First-principles data

Crystal, Space group, Functional, Remark, Result
AlScCO, P63mc, the RPA on formation and cohesion (on PBEsol's orbitals), -, random-phase-approximation (RPA) formation energy -1.94 eV per atom; RPA cohesive energy 5.99 eV per atom
LaIrGe3, I4mm, the RPA on formation and cohesion (on PBEsol's orbitals), -, random-phase-approximation (RPA) formation energy -0.71 eV per atom
SnNb2B, P63/mmc, the RPA on formation and cohesion (on PBEsol's orbitals), from white Sn, random-phase-approximation (RPA) formation energy -0.53 eV per atom
Pt2SnSi, P21/c, the RPA on formation and cohesion (on PBEsol's orbitals), from white Sn, random-phase-approximation (RPA) formation energy -0.61 eV per atom